Crystal, Space group, Theory, Result
orthorhombic Al3GaPAs3, Pmm2, DFT-LDA, unit cell volume (8 atoms) 173.3 Å³
rhombohedral indium(II) telluride (InTe), R3m, r2SCAN+rVV10, "unit cell volume (hexagonal axes, 12 atoms) 429.2 Å³"